Calculated properties

At the PET-MAD-S 1.6 (machine-learned potential) level, WFr2OCl5 (I4mm) shows a unit cell volume (Z = 2) of 536.9 Å³ and a volume per atom of 29.83 Å³.
According to LDA, YCaSeS (R3m) has a unit cell volume (hexagonal axes) of 262.1 Å³, a number of formula units Z of 3 and a volume per atom of 21.84 Å³.